First-principles data

calcite-type InBO3 / r2SCAN+rVV10 / energy of formation -2.34 eV/atom
Sr2CaPdPt8 in R-3m, no. 166 / r2SCAN / unscreened plasma energy of free electrons 3.34 eV / least unscreened plasma energy over polarisations 2.39 eV / plasmonic quality −ε1/ε2 at 633 nm 0.40 / sunlight absorbed by an opaque piece 37 % / daylight through a 10 nm film 23 % / width of hyperbolic range 0.00 eV
BN in P63/mmc, Sb migration by the interstitial mechanism, hexagonal, charge +1, unpaired electrons: 2 / HSE06 / migration barrier (within the (0 0 1) plane) 0.01 eV
Na2LiRhH6 in Fm-3m, no. 225 / DD-PBE0 / calculated widest gap near the Fermi level 4.801 eV / calculated gap between filled and empty levels 4.801 eV
NbNiZn in Pmma / r2SCAN / quadrupole coupling size (Ni) 3.35 MHz / highest NQR line (Ni) 1.82 MHz / field gradient Vzz (Zn) 5.24 ×10²¹ V/m² / field gradient's asymmetry (Zn) 0.54 / quadrupole coupling size (Zn) 15.5 MHz / highest NQR line (Zn) 4.41 MHz
MgSn2Se4 in C2/m, no. 12, at 300 K / r2SCAN+rVV10 / median free path (heat carriers) 13 nm / median speed (heat carriers) 1.7 km/s / median lifetime (heat carriers) 6.8 ps
BaMnAgAs2 in I-4m2, no. 119 / r2SCAN / quadrupole coupling size (As) 35.9 MHz / highest NQR line (As) 18.3 MHz
CsCaTiCl6 in C2, no. 5 / HSE06 / calculated band gap 2.79 eV
Y3HfNi8 in R3m / r2SCAN / interband ε2 (3 eV) 13 / interband ε2 (5 eV) 7.4
Sr12Ti8O27 in P-1, no. 2 / r2SCAN+U / mean electron mass 2.00 m_e
Zn3Al4 in P6/mmm / r2SCAN / colour CIELAB (L*) 96 / colour CIELAB (a*) 0.00 / colour CIELAB (b*) 0.00 / colour CIELAB (C*) 0.00
Cu6Hf2TaAs6 in P-31m / PBEsol / density of states within about 0.4 eV of the Fermi level 0.359 states/eV per atom
Ti2Cr2CN3 in R-3m, no. 166, neutral carbon-on-nitrogen antisite defect (C_N) (next to 6 Ti), 32-atom cell, from the pure elements / r2SCAN+rVV10 / defect formation energy 1.76 eV
K4Cu2SbBi in Amm2, no. 38, zinc replacing copper (Zn_Cu), 1 in 8 / r2SCAN (remark: doubtful) / substitution energy 0.22 eV
HgGa4P4Se in R3m, no. 160, on the lattice of HgGa4As4Se / PBEsol+D3(BJ) (remark: doubtful: the gap is so narrow that the bands may be crossed or inverted) / calculated smallest direct gap 0.139 eV
glassy Sb34Se37S29 (at.%) / r2SCAN+rVV10 (remark: a learned potential made the glass; its conductivities tend to be high) / Cahill-Pohl minimum thermal conductivity at 300 K 0.30 W/(m K) / Cahill-Pohl minimum thermal conductivity at high temperature 0.31 W/(m K) / longitudinal speed of sound 2.45 km/s / transverse speed of sound 1.34 km/s
PdV2O6 in C2/m, no. 12 / r2SCAN shifted to the HSE06 gap / calculated onset above band gap 0.18 eV / onset of direct absorption at 10 per μm 1.93 eV / direct absorption at 589 nm 8.4 per μm / efficiency of an ideal solar cell 0.5 μm thick by direct absorption 23.8 %
ZnMnTi(PO4)3 in Cc, no. 9, at 300 K / r2SCAN+U / lattice thermal conductivity (a) 1.1 W/(m K) / lattice thermal conductivity (b) 1.3 W/(m K) / lattice thermal conductivity (c) 1.0 W/(m K)
RbPrW2O8 in C2/c, no. 15 / r2SCAN / nearest neighbours (W–O) 1.77 Å / nearest neighbours (Pr–O) 2.41 Å / nearest neighbours (Rb–O) 2.94 Å
CaNb2O6 in C2/m, no. 12, (010) face, outermost layer CaNb2O6, subsurface CaNb2O6 / r2SCAN / filled surface states above valence top 0.40 eV / tensile surface stress averaged over directions 1.3 N/m
TaNb6Bi in Pm-3, no. 200 / r2SCAN / permittivity at 633 nm (ε1) -3.0 / permittivity at 633 nm (ε2) 27
Al5BN6 in P31m, no. 157, +2% uniaxial strain along [0001] / PBEsol (remark: without LO-TO splitting) / top optical phonon 790 cm-1
BaSr2As2 in P-3m1, holes / r2SCAN+SOC / Seebeck coefficient at 300 K (doping 1e+18 per cm³) 735 μV/K / Seebeck coefficient at 300 K (doping 1e+19 per cm³) 536 μV/K / Seebeck coefficient at 300 K (doping 1e+20 per cm³) 339 μV/K / Seebeck coefficient at 300 K (doping 1e+21 per cm³) 146 μV/K
Zr6GaP2 in P-62m, no. 189, -1.5% biaxial strain in the (0001) plane / LDA+SOC / volume 18.0 Å³/atom